DFT results

* AgFe(SeO4)2 [C2/m], at 300 K: r2SCAN+U frequency below which phonons contribute 90% of κL 316 cm⁻¹